Calculated properties

crystal, symmetry, functional, remark, result
VTc2O8, C2/m, r²SCAN+rVV10, has imaginary modes; without LO-TO splitting, highest optical phonon frequency at Γ 942 1/cm
rock salt LiH, -, r²SCAN shifted to the HSE06 gap, -, photon energy at which the direct absorption coefficient reaches 10 μm⁻¹ 4.03 eV; optical absorption coefficient for vertical transitions at a wavelength of 589 nm 0.00 per μm; ideal solar conversion efficiency of a 0.5 micron thick PV cell without phonon-assisted absorption 0.0 %